First-principles data

Crystal  Theory  Remark  Areal binding energy [meV Å⁻²]  Vertical distance between the layers [angstrom]  Interface dipole Δ [eV]
AlOCl on phosphorene  r2SCAN+rVV10  -  12.7  3.46  -0.130
monolayer Bi₂Te₃ stacked on monolayer SnS  r2SCAN+rVV10  unreliable, as it has next to no gap  17.87  3.396  0.114
monolayer In2Se3-tet stacked on monolayer MoSe₂  r2SCAN+rVV10  -  14.45  3.508  -0.015
monolayer SnS₂ stacked on monolayer GeI₂  r2SCAN+rVV10  -  11.08  3.568  0.071
monolayer PtTeS stacked on monolayer ZrS₂  r2SCAN+rVV10  -  14.35  3.264  0.035
HfSSe on MoTe2  r2SCAN+rVV10  -  15.67  3.662  0.134
monolayer CaFI stacked on monolayer BiITe  r2SCAN+rVV10  -  9.94  3.82  -0.0751
monolayer PtSe₂ stacked on monolayer BiOI  r2SCAN+rVV10  -  12.6  3.61  0.0478